{"compound": "LaZn", "space_group": "Pm-3m", "method": "PBEsol", "coefficient of linear expansion at 300 K averaged over the three principal axes [ppm/°C]": 11.26, "heat capacity at 300 K under constant pressure [J/(mol K)]": 50.94, "entropy at 298.15 K [J/(mol K)]": 95.90}
{"compound": "LaCoI", "space_group": "No. 164", "system": "double counting: following, kelvin: 600", "method": "PBEsol+DMFT at 600 K", "proportion of states on the magnetic ions at the poorer edge of the DMFT band gap, defined as 0 if the gap is absent or set by a broad band [%]": 0.0, "electronic heat capacity coefficient by DMFT [mJ/(mol K²)]": 14.1}
{"compound": "Ti3B4Sb", "space_group": "P-6m2", "system": "element: Sb", "method": "PBEsol, harmonic, at constant volume", "constant-volume heat capacity at 298 K (PBEsol, harmonic approximation) [J/(mol K)]": 136.8}
{"compound": "B9O13Cl", "space_group": "No. 4", "method": "r²SCAN+rVV10, harmonic, at constant volume", "harmonic vibrational heat capacity at 298 K calculated with r2SCAN [J/(mol K)]": 267}
{"compound": "gamma-MoC", "space_group": "P-6m2", "method": "PET-OMAD-S (machine-learned potential)", "entropy at 298.15 K [J/(mol K)]": 28.22, "experiment": "MoC (phase not stated): standard entropy = 36.67 J/(mol K) (298 K)"}
{"compound": "Pd3W4S14", "space_group": "No. 149", "method": "r²SCAN+rVV10, harmonic, at constant volume", "harmonic vibrational heat capacity at 298 K calculated with r2SCAN [J/(mol K)]": 449}
{"compound": "2H-Ge", "system": "starting from the lonsdaleite prototype", "method": "PBEsol", "lowest Γ-point phonon frequency excluding acoustic modes (imaginary reported as negative) [cm^-1]": 42.04, "coefficient of linear expansion at 300 K averaged over the three principal axes [ppm/°C]": 5.792, "linear thermal expansivity normal to the c-axis at 300 K [ppm/°C]": 5.611, "linear thermal expansivity along c at 300 K [ppm/°C]": 6.154, "Grüneisen γ(300 K)": 0.706, "heat capacity at 300 K under constant pressure [J/(mol K)]": 23.20, "experiment": "Ge (Fd-3m): linear thermal expansion coefficient = 5.92 10⁻⁶/K (300 K); Ge (cubic, Fd-3m): linear thermal expansion coefficient = 6.1 10⁻⁶/K; Ge (diamond, Fd-3m): Grüneisen parameter = 0.77, heat capacity = 23.4 J/(mol K) (298 K)"}
{"compound": "RbCdP", "space_group": "No. 194", "method": "a learned potential, harmonic, at constant volume, on a structure that the potential relaxed and DFT didn't", "harmonic phonon heat capacity at 298 K calculated with a machine-learned potential [J/(mol K)]": 71.1}